Simulation summary

YTa2N4 (Cmcm), partner: GaN(10-10), face: (0 1 0) / DFT-r2SCAN / work of adhesion to GaN(10−10) by r2SCAN 1.46 J/m² / wetting ratio with GaN(10−10) by r2SCAN 0.26 / energy of the interface with GaN(10−10) by r2SCAN 3.22 J/m²